First-principles data

r²SCAN predicts that a neutral In vacancy in InHf3N2 (P63/mmc) (In-rich) has an energy of formation with atoms fixed at their unrelaxed positions of 3.09 eV.
r²SCAN predicts that a neutral Bi vacancy in Ca2BiScO6 (P21/c) (Bi-rich) has an energy of formation with atoms fixed at their unrelaxed positions of 11.55 eV and a ΔM_tot of 1 μ_B.
r²SCAN predicts that a neutral Se vacancy in zinc-blende BeSe (F-43m) (Se-rich) has an energy of formation with atoms fixed at their unrelaxed positions of 5.39 eV and a ΔM_tot of 0.0 μ_B.
r²SCAN predicts that a neutral S vacancy in Cu3TaSe3S (R3m) (S-rich) has an energy of formation with atoms fixed at their unrelaxed positions of 4.45 eV and a ΔM_tot of 0.0 μ_B.
r²SCAN gives a V_{Se}^{0} center in S1 Se4 Zn5 (R3m) (site 3a at 0 0 0.15, Se-rich) an energy of formation with atoms fixed at their unrelaxed positions of 4.54 eV and a ΔM_tot of 0.0 μ_B.
r²SCAN gives a V_{F}^{0} center in F3 Se1 Sr3 (R-3) (F-rich) an energy of formation with atoms fixed at their unrelaxed positions of 6.52 eV and a ΔM_tot of 1 μ_B.
r²SCAN gives a V_{O}^{0} center in Cu2 In2 O5 (Pna21) (site 4a at 0.12 0.19 0.55, O-rich) an energy of formation with atoms fixed at their unrelaxed positions of 3.50 eV.
r²SCAN gives a V_{B}^{0} center in Al2 B2 Co5 Ga1 (P4/mbm) (B-rich) an energy of formation with atoms fixed at their unrelaxed positions of 1.63 eV and a ΔM_tot of 0.1 μ_B.